Calculations on Rh3Ru in I4/mmm with r2SCAN meta-GGA yield a cell volume V of 109.2 Å³, a number of formula units Z of 2 and a volume per atom of 13.65 Å³. Calculations on Pd5Ti2 in C2/c with r2SCAN meta-GGA yield a cell volume V of 423.5 Å³ and a number of atoms in the cell of 28.